DFT results

[MACE-MPA-0 (machine-learned potential)] W2Re in Cmmm: lowest optical-branch frequency at the BZ center (negative for an imaginary mode) = 91.61 cm⁻¹
[r2SCAN + spin-orbit coupling] Lu6WO12 in No. 148, conduction electrons (remark: The electrons are so heavy that they may hop rather than move in bands, which the calculation assumes): maximum PF/τ at room temperature = 4.7 ×10¹⁰ W/(m K² s), maximum PF/τ at 600 K = 3.2 ×10¹⁰ W/(m K² s), maximum PF/τ at 900 K = 2.6 ×10¹⁰ W/(m K² s)
[DFT (r2SCAN)] thortveitite-type copper pyroarsenate: m_e* at 19° from [101] = 2.2 m_e, b-axis electron effective mass = 2.6 m_e, m_e* at 6° from [10−1] = 15 m_e
[r2SCAN+U and HSE06] Ba2Mn(BO3)2 in No. 12: ε(0) = 12.5
[DFT (r2SCAN)] Co2O(PO4) in No. 141: Néel temperature = 460 K, mean-field critical temperature = 647 K, Curie–Weiss temperature = -234 K, bandwidth of spin-wave excitations = 140 meV, maximum spin-wave velocity = 34 km s⁻¹, magnon velocity (minimum) = 23 km s⁻¹
[r2SCAN+U shifted to the HSE06 gap] WP4O12 in C2/c: static index of refraction (electronic only) = 1.73, clamped-ion dielectric permittivity ε(∞) = 3.01, refractive index at 589 nm = 1.77, zero-frequency electronic birefringence Δn(0) = 0.089, refractive-index anisotropy at 589 nm = 0.123, direct-transition absorption onset at α = 1 × 10⁴ cm⁻¹ = 3.07 eV
[HSE06+BSE] AsRhF6 in No. 148: lowest optically allowed excitonic transition energy = 3.067 eV
[DFT (r2SCAN)] CaLa31 in Pm-3m: computed band gap = 0.00 eV
[PET-OMat-S (machine-learned potential)] Pt7Si in No. 225: VRH shear modulus G = 36.75 GPa, isotropic Young's modulus in the Voigt–Reuss–Hill (VRH) scheme = 104.4 GPa, C11 = 250.6 GPa, C12 = 203.4 GPa, C44 = 49.41 GPa, Poisson's ratio from the Hill-averaged bulk and shear moduli = 0.421
[DFT (r2SCAN)] YAu2Al in No. 194: compression modulus = 113 GPa
[hybrid DFT (HSE06)] RbFeS2 in No. 71: clamped-ion dielectric permittivity ε(∞) = 4.53, refractive index n = 2.13, Δn = 0.523, sub-bandgap reflectance = 0.130, electronic dipole polarizability = 13.4 Å³ per formula unit
[r2SCAN+rVV10] ZnInGaS4 in No. 82: density ρ = 4.08 g/cm³, energy relative to competing phases = 18 meV/atom, cohesive energy = 3.64 eV/atom
[DD-RSH-CAM] boron oxide in No. 60: computed band gap = 12.89 eV; vs observed: B2O3 (amorphous): optical gap 7.2 eV
[hybrid DFT (HSE06)] CdZnSe2 in I-42d, temperature: 300: phonon thermal conductivity in the direction of highest conductivity at room temperature from HSE06 Boltzmann transport calculations = 6.77 W/m·K, HSE06-BTE average κ_lat at room temperature with no isotope scattering = 6.77 W/m·K, fraction of the scattering of heat-carrying phonons arising from four-phonon (4ph) processes in an HSE06 Boltzmann transport calculation at room temperature = 14.6 %, phonon MFP at 50% of cumulative κ_L at room temperature from the HSE06 Boltzmann transport equation = 159.6 nm, κ_L along a at room temperature (HSE06, BTE) = 6.77 W/m·K, lattice thermal conductivity along the b axis at room temperature from the Boltzmann transport equation with HSE06 = 6.77 W/m·K
[r2SCAN+rVV10] Ge3Sb4 in No. 6: magnetization M = 0.00 μB per atom
[revPBE0] TlMgRhI6 in No. 149 (remark: without LO-TO splitting): highest optical phonon frequency at Γ = 214 cm⁻¹
[DFT (r2SCAN)] LaMoN3 in R3c: d_NN(Mo–N) = 1.85 Å, d_NN(La–N) = 2.57 Å
[r2SCAN+rVV10] film of Y5Ge3(10-10) (P63/mcm) on BaBiO3(010) (C2/m) (remark: this method failed a lab check: work of separation): ideal work of separation = 4.41 J/m2
[hybrid DFT (HSE06)] barium hydride chloride in No. 129: computed band gap = 4.44 eV
[DFT (r2SCAN)] Cu2MgSiSe4 in No. 121: electron eff. mass (ab plane) = 0.18 m_e, c-axis electron effective mass = 0.18 m_e
[DFT (r2SCAN)] La2NiIn8 in No. 123: density of states at the Fermi level = 0.43 per eV per atom
[DFT (r2SCAN)] Ag2HgCl2Br2 in C2: m_h* (harmonic average over directions) = 1.566 m_e
[DFT (r2SCAN)] lutetium carbodiimide in No. 167: dω_max/dP = 10.2 cm-1/GPa, −d ln ω_max/d ln V = 0.31, minimum mode Grüneisen parameter γ_min (ω ≥ 50 cm-1) = -3.6, B = 70 GPa
[HISS+SOC] ordered BaSe0.25Te0.75 in No. 47, at a pressure of 6 GPa: computed band gap = 1.97 eV